formula & symmetry & functional & average linear thermal expansion coefficient at 300 K [×10⁻⁶ K⁻¹] & overall Grueneisen parameter (T = 300 K) & Cp at 300 K [J/(mol K)] & entropy S at T = 298.15 K [J/(mol K)] & experiment \\
\hline
Al4Ba & Fmmm, #69 & PET-OMAD-S (machine-learned potential) & 16.14 & 1.429 & 117.85 & 159.00 & - \\
Ga4P3Sb & P-43m, #215 & DFT (PBEsol) & 5.642 & 0.736 & 180.48 & 236.72 & - \\
Rh & Fm-3m, #225 & DFT (PBEsol) & 7.689 & 2.293 & 24.68 & 30.66 & linear thermal expansion coefficient 8.5 10⁻⁶/K (electrodeposit), Grüneisen parameter 2.3 (fcc, 293 K), heat capacity 25.4 J/(mol K) (293 to 373 K), standard entropy 31.8 J/(mol K) (fcc, 298 K) \\